formula & space group & case & functional & result & measured \\
\hline
NiS₂Se₄Ta₂ & No. 12 & - & r2SCAN+rVV10 & plasma frequency 2.18 eV; vF,rms 4.79 ×10⁵ m/s; resistivity–mean free path product (ρλ) 52.9 ×10⁻¹⁶ Ω m²; lowest free-carrier plasma energy 0.31 eV; plasma frequency along the direction where it is highest 3.63 eV; electrical resistivity times electron mean free path (ρ·λ) for transport along the best axis 19.6 ×10⁻¹⁶ Ω m² & - \\
LuSF & R-3m & holes & r2SCAN with spin–orbit coupling & max. power factor/τ (Seebeck magnitude ≥ 100 μV/K, T = 300 K) 7.3 ×10¹⁰ W/(m K² s) & - \\
Ba₂Cd₂OSb₂ & No. 139 & - & GGA-PBEsol & atomic volume 28 Å³/atom & - \\
AgTaO3 & R-3c & interstitial Ta, in equilibrium with the phases into which the crystal would decompose & r2SCAN with HSE06 band edges & defect formation energy of the +3 charge state for EF at the valence band edge 4.09 eV; defect formation energy of the +1 charge state for EF at the valence band edge 10.36 eV & - \\
GaNZr₂ & No. 194 & - & r²SCAN & N 2p orbital occupancy per atom 4.0; centroid of the occupied N 2p PDOS (EF = 0) -5.36 eV & - \\
GaTe & No. 160 & - & r2SCAN+rVV10 & density-of-states mass of conduction electrons 0.63 mₑ; conduction-band effective DOS at 300 K 1.3e+19 cm⁻³; energy of the next conduction band above the lowest one 0.77 eV; mh* 0.28 mₑ; hole DOS mass mdh 0.44 mₑ; effective valence band density of states (300 K) 7.4e+18 cm⁻³ & GaTe (monoclinic, C2/m): hole mass = 1.34 m_e \\
AlBiCl₆ & No. 148 & - & GGA-PBEsol & shear modulus (VRH average) 19.01 GPa; Young's modulus (Voigt–Reuss–Hill average) 46.61 GPa; elastic stiffness c11 49.36 GPa; elastic stiffness c12 8.33 GPa; elastic stiffness c13 21.47 GPa & - \\
FrLaZnSe3 & Cmcm & - & HSE06 & calculated electronic band gap 3.0 eV & - \\